DFT results

Calculations on tetragonal BiLaPd2Sn (space group P4/nmm) with r2SCAN meta-GGA yield a N_5d(EF) of La in states/(eV·La atom) of 0.52, a N_4f(EF) of La in states/(eV·La atom) of 0.11, a N_4d(EF) of Pd in states/(eV·Pd atom) of 0.22, a N_5s(EF) of Sn in states/(eV·Sn atom) of 0.072, a N_5p(EF) of Sn in states/(eV·Sn atom) of 0.29 and a N_6s(EF) of Bi in states/(eV·Bi atom) of 0.028.
Calculations on hexagonal KSbSn (space group P63mc) with r2SCAN+rVV10 and r2SCAN yield a Fröhlich coupling constant α for holes of 0.329, a polaron binding energy for holes of 5.3 meV, a polaronic hole mass of 0.34 m_e and a mean longitudinal optical phonon energy of 16 meV.